DFT results

Zn3Pt4Li [Pmmm, orthorhombic] by r²SCAN => conventional cell volume (8 atoms) 111.0 Å³
ZnNaCO3F [P-6m2, hexagonal] by LDA => conventional cell volume (Z = 1) 74.12 Å³, volume per atom 10.59 Å³
Al3Ga2AgLi3 [P-62m, hexagonal] by r²SCAN => conventional cell volume (9 atoms) 143.9 Å³
Y2CuHfO6 [P21/m] by r²SCAN => conventional cell volume 482.0 Å³, number of formula units Z 4, volume per atom 12.05 Å³
Ag2ZnSnS4 [I-42m] by HSE => conventional cell volume 371.6 Å³, number of formula units Z 2
Pt2CrO6 [Pmn21] by r2SCAN+U => conventional cell volume (18 atoms) 193.5 Å³
Ni2TeSe3 [C2/m, monoclinic] by r2SCAN+D3(BJ) => conventional cell volume 453.1 Å³, number of formula units Z 4
CrRb6P4 [P6_3mc, hexagonal] by r2SCAN+rVV10 => conventional cell volume (22 atoms) 737.0 Å³, volume per atom 33.50 Å³